First-principles data

According to DFT (PBE), CrFeNd3Se7 (space group P63, #173) has a volume of the unit cell of 594.0 Å³ and a number of formula units Z of 2.

According to MACE-MPA-0 (machine-learned potential), CuAlO2 (space group I-42d) has a volume of the unit cell of 181.4 Å³, a number of formula units Z of 4 and a volume per atom of 11.34 Å³.

According to r2SCAN meta-GGA, Sn2CuPdLa (space group P21/m, #11) has a volume of the unit cell of 221.3 Å³ and a number of atoms in the cell of 10.

At the rVV10 level, CoSi2 (space group P4/mmm, #123) shows a volume of the unit cell (3 atoms) of 38.57 Å³ and a volume per atom of 12.86 Å³.

At the r2SCAN meta-GGA level, Ru2Ga2Cu3CaO12 (space group C2/m, #12) shows a volume of the unit cell of 399.6 Å³ and a number of atoms in the cell of 40.

According to N12, AuRhSe2 (space group P63/mmc) has a volume of the unit cell of 173.6 Å³, a number of atoms in the cell of 8 and a volume per atom of 21.70 Å³.

According to SCAN0, Mg2GeO4 (space group Fd-3m) has a volume of the unit cell of 547.1 Å³, a number of atoms in the cell of 56 and a volume per atom of 9.770 Å³.

According to MACE-MPA-0 (machine-learned potential), Zn3NaKO4 (space group Cm, #8) has a volume of the unit cell (18 atoms) of 254.8 Å³.

According to HSE06 hybrid DFT, Ge3Si2C (space group Imm2) has a volume of the unit cell (12 atoms) of 210.9 Å³.

According to PW91, hexagonal GeO2 has a volume of the unit cell of 126.0 Å³ and a number of atoms in the cell of 9.

At the r2SCAN meta-GGA level, PuNi3-type Fe3Th shows a volume of the unit cell (hexagonal axes) of 589.3 Å³, a number of formula units Z of 9 and a volume per atom of 16.37 Å³.

At the r2SCAN+rVV10 level, CoYC (space group P42/mmc, #131) shows a volume of the unit cell (Z = 2) of 90.90 Å³ and a volume per atom of 15.15 Å³.

According to r2SCAN+U, VSrBaF6 (space group P-31c, #163) has a volume of the unit cell of 329.9 Å³ and a number of formula units Z of 2.

At the MACE-MPA-0 (machine-learned potential) level, Sn2FeSr2BaO9 (space group P-3m1, #164) shows a volume of the unit cell (15 atoms) of 205.3 Å³.

At the Stillinger-Weber (force field) level, Zn2HgS2Te (space group P3m1, #156) shows a volume of the unit cell (Z = 2) of 289.3 Å³ and a volume per atom of 24.11 Å³.

At the r2SCAN+rVV10+SOC level, SnMo6Si (space group P4/mmm, #123) shows a volume of the unit cell (8 atoms) of 124.5 Å³.

At the r2SCAN meta-GGA level, Fe2Ag2TeS3 (space group C2, #5) (remark: not the ground state; doubtful) shows a volume of the unit cell of 320.2 Å³, a number of formula units Z of 2 and a volume per atom of 20.01 Å³.

At the r2SCAN meta-GGA level, K2NH5 (space group Cm) shows a volume of the unit cell (Z = 2) of 250.3 Å³.

At the SCAN level, CuNiTiMg (space group F-43m, #216) shows a volume of the unit cell (16 atoms) of 218.9 Å³.

At the DFT (PBEsol) level, Cu4S3O (space group I-42m, #121) shows a volume of the unit cell (16 atoms) of 246.2 Å³ and a volume per atom of 15.39 Å³.

At the DFT (PBEsol) level, Ag5Al2 (space group I4/mmm) shows a volume of the unit cell (Z = 2) of 225.7 Å³ and a volume per atom of 16.12 Å³.

At the DFT (PBE) level, tetragonal Pb2CsCl5 shows a volume of the unit cell (Z = 4) of 1051 Å³.

At the DFT (PBEsol) level, ZnCu2Hf3 (space group P4/mmm, #123) shows a volume of the unit cell (Z = 1) of 99.96 Å³.

According to r2SCAN+U, Cr3Fe2O12 (space group P-1, #2) has a volume of the unit cell of 465.8 Å³ and a number of atoms in the cell of 34.